Computed values

Task: estimate the r2SCAN+rVV10 result for Tl2MnGeTe4 (I-42m).
Answer: cell volume V (16 atoms) 495.7 Å³

Q: What does PET-OMat-S (machine-learned potential) give for chalcopyrite CuInS2 (I-42d)?
A: The conventional cell volume is 347.6 Å³ and the number of atoms in the cell is 16.

Q: What does PET-OMAD-S (machine-learned potential) give for Nb4Cu8Al3Ga (I4/mmm)?
A: The unit cell volume is 436.6 Å³ and the number of formula units Z is 2.

Task: estimate the r2SCAN+U result for Cr3TiV2O12 (P1).
Answer: unit-cell volume (18 atoms) 179.8 Å³